RbAgTe [P2_13]; vdW-DF-cx; net magnetization: 0.00 μB/atom
double perovskite Na2LiAlH6; r²SCAN; incompressibility: 37 GPa